r2SCAN meta-GGA predicts that Mg4Sc3Y in P4/mmm, #123 has a PDOS(EF) of yttrium 4d orbitals per eV per atom of Y of 1.28 and a PDOS(EF) of scandium 3d orbitals per eV per atom of Sc of 1.50.